Simulation summary

When C₂H₃O₃PPb [R-3] is calculated with r²SCAN+rVV10, the energy above hull is 142 meV/atom, the cohesive energy is 4.75 eV/atom, the density is 4.07 g/cm³ and the formation energy with spin-orbit coupling is -0.951 eV/atom.
When C4H12Cl2CuN20 [P4nc] is calculated with r²SCAN+rVV10, the energy above hull is 229 meV/atom, the cohesive energy is 4.21 eV/atom and the density is 2.05 g/cm³.
We ran r2SCAN meta-GGA on Eu₃WO₆Cl₃ [P6₃/m] and found that its energy above hull is 0.0 meV/atom, its cohesive energy is 5.50 eV/atom, its density is 7.21 g/cm³ and its formation energy with spin-orbit coupling is -2.783 eV/atom.
When C₁₉H₁₃BF₂N₂O₂ [Cc] is calculated with r²SCAN+rVV10, the energy above hull is 242 meV/atom, the cohesive energy is 5.43 eV/atom and the density is 1.54 g/cm³.
We ran r²SCAN+U+rVV10 on C₄H₁₆Mn₂N₂O₁₄P₂ [P2₁/c] and found that its energy above hull is 56 meV/atom and its density is 2.29 g/cm³.
We ran r²SCAN+U+rVV10 on CoMoPoO₆ [P2₁2₁2] and found that its energy above hull is 32 meV/atom, its density is 6.56 g/cm³ and its formation energy with spin-orbit coupling is -1.475 eV/atom.
When calcium sulphate [I4₁/amd] is calculated with r2SCAN meta-GGA, the energy above hull is 16 meV/atom, the cohesive energy is 5.11 eV/atom and the density is 3.05 g/cm³. In the lab, CaSO4 (Cmcm) shows a cohesive energy of 2887.8 kJ/mol (298 K, standard enthalpy of atomisation). In the lab, CaSO4 (anhydrite, Cmcm) shows a density of 2.963 g/cm³ (single crystal, 298 K).
When MoO(P₂O₇) [P2₁/c] is calculated with r2SCAN meta-GGA, the energy above hull is 23 meV/atom, the cohesive energy is 5.35 eV/atom and the density is 2.97 g/cm³.
We ran r2SCAN meta-GGA on columbite-type magnesium metavanadate and found that its energy above hull is 21 meV/atom, its cohesive energy is 5.78 eV/atom and its density is 4.07 g/cm³.
When BaGaNpO₆ (barium gallium neptunium oxide) [P312] is calculated with r2SCAN meta-GGA, the energy above hull is 158 meV/atom, the cohesive energy is 5.53 eV/atom, the density is 6.28 g/cm³ and the formation energy with spin-orbit coupling is -2.661 eV/atom.
When RbTlCuCl₄ (rubidium thallium copper chloride) [P2₁/m] is calculated with r²SCAN+U+rVV10, the energy above hull is 54 meV/atom, the density is 4.14 g/cm³ and the formation energy with spin-orbit coupling is -1.240 eV/atom.
We ran r²SCAN+rVV10 on Cd2SeS [P3m1] and found that its energy above hull is 7 meV/atom, its cohesive energy is 2.86 eV/atom and its density is 5.23 g/cm³.
We ran r²SCAN+rVV10 on PaTl₂Po₃ [C2/m] and found that its energy above hull is 0.0 meV/atom, its cohesive energy is 3.64 eV/atom, its density is 9.30 g/cm³ and its formation energy with spin-orbit coupling is -0.390 eV/atom.
When MgZn₂TeO₆ [C2/c] is calculated with r2SCAN meta-GGA, the energy above hull is 89 meV/atom, the cohesive energy is 4.08 eV/atom, the density is 5.02 g/cm³ and the formation energy with spin-orbit coupling is -1.674 eV/atom.
We ran r2SCAN meta-GGA on Bi2O2S [I4/mmm] and found that its energy above hull is 0.0 meV/atom, its cohesive energy is 3.68 eV/atom, its density is 9.03 g/cm³ and its formation energy with spin-orbit coupling is -0.858 eV/atom.
When Na₃ErY₂S₆ (sodium erbium yttrium sulfide) [C2/m] is calculated with r2SCAN meta-GGA (remark: 4f levels left out), the energy above hull is 0.0 meV/atom and the density is 3.74 g/cm³.